Calculated properties

Pr7O8Te2 (No. 115)
functional: r²SCAN+D4
unit cell volume: 717.1 Å³
number of formula units Z: 2

ScSrO3 (No. 221)
functional: LDA
unit cell volume: 65.36 Å³
number of atoms in the cell: 5

Mo3Nb (No. 10)
functional: r2SCAN
cell volume: 64.56 Å³
number of atoms in the cell: 4
volume per atom: 16.14 Å³

antifluorite K2O
functional: r2SCAN
unit cell volume: 257.6 Å³
number of atoms in the cell: 12

Cr2CdK3Cl9 (No. 164)
functional: r²SCAN+U+rVV10
unit cell volume: 374.5 Å³
number of formula units Z: 1
volume per atom: 24.97 Å³

SnCs2BrCl5 (No. 107)
functional: PBEsol
volume of the unit cell (18 atoms): 568.6 Å³

Mg2GeSiN4 (P21)
functional: PBEsol
unit cell volume: 179.1 Å³
number of formula units Z: 2
volume per atom: 11.19 Å³

Zn4S3Se (No. 8)
functional: Stillinger-Weber (force field)
volume of the unit cell (16 atoms): 331.6 Å³

Al6N5P (No. 156)
functional: PET-MAD-S 1.6 (machine-learned potential)
unit-cell volume: 140.1 Å³
number of formula units Z: 1

Ti2Si5 (P-4m2)
functional: r2SCAN
volume of the unit cell (Z = 1): 104.9 Å³
volume per atom: 14.98 Å³

Pb2GaHf4NaN2 (No. 194)
functional: r2SCAN
volume of the conventional unit cell: 365.6 Å³
number of formula units Z: 2

BiSr2SbO6 (No. 148)
functional: HSE06
volume of the unit cell (hexagonal axes, 30 atoms): 442.1 Å³